Computed values

## BaCa2MgSi2O8 [P-3]
r²SCAN, quasi-harmonic to first order results
r2SCAN-calculated average linear thermal expansivity at room temperature: 10.1 ×10⁻⁶ K⁻¹
mean linear CTE (300–1000 K, r2SCAN): 11.6 ×10⁻⁶ K⁻¹
r2SCAN Grüneisen parameter γ at room temperature: 1.40
isochoric temperature derivative of pressure at room temperature from r2SCAN: 3.38 MPa/K

## 2H-copper aluminum oxide [P63/mmc]
r²SCAN, quasi-harmonic to first order results
r2SCAN-calculated average linear thermal expansivity at room temperature: 6.3 ×10⁻⁶ K⁻¹
mean linear CTE (300–1000 K, r2SCAN): 8.2 ×10⁻⁶ K⁻¹
r2SCAN Grüneisen parameter γ at room temperature: 1.14
isochoric temperature derivative of pressure at room temperature from r2SCAN: 3.34 MPa/K
r2SCAN lattice thermal expansion coefficient (1/a)(da/dT) at room temperature: 8.4 ×10⁻⁶ K⁻¹
linear thermal expansion coefficient along the b axis at room temperature (r2SCAN): 8.4 ×10⁻⁶ K⁻¹
experimental value: CuAlO2 (delafossite, R-3m): linear thermal expansion coefficient = 4.1 10⁻⁶/K (along c)

## NaSrCu [Cmcm]
r²SCAN, quasi-harmonic to first order results
r2SCAN-calculated average linear thermal expansivity at room temperature: 29.7 ×10⁻⁶ K⁻¹
r2SCAN Grüneisen parameter γ at room temperature: 0.89
isochoric temperature derivative of pressure at room temperature from r2SCAN: 1.13 MPa/K

## copper metavanadate [P21/c]
r²SCAN, quasi-harmonic to first order results
r2SCAN-calculated average linear thermal expansivity at room temperature: 8.2 ×10⁻⁶ K⁻¹
mean linear CTE (300–1000 K, r2SCAN): 9.4 ×10⁻⁶ K⁻¹
r2SCAN Grüneisen parameter γ at room temperature: 0.21
isochoric temperature derivative of pressure at room temperature from r2SCAN: 0.50 MPa/K